* bismuth oxyiodate (BiO(IO3)) (space group Pca2_1), C_{O} center, site 4a at 0.15 0.7 0.23, in equilibrium with the phases into which the crystal would decompose: r2SCAN+rVV10 with HSE06 band edges (remark: further charges may be stable) defect formation energy with EF halfway between the VBM and CBM 8.23 eV
* MgCd2Se2S (space group Cmc2_1), Cr_{Mg} center, in the growth that favours it most: r2SCAN+rVV10 with HSE06 band edges defect formation energy with EF halfway between the VBM and CBM 0.75 eV
* BaZn(BO3)F (space group P-6), N_{O} center, in the growth that favours it most: r2SCAN with HSE06 band edges defect formation energy with EF halfway between the VBM and CBM 2.63 eV
* MgSnAsP (space group I212121), Sb on Sn's site, in the growth that favours it most: r2SCAN+rVV10 with HSE06 band edges defect formation energy with EF halfway between the VBM and CBM 0.98 eV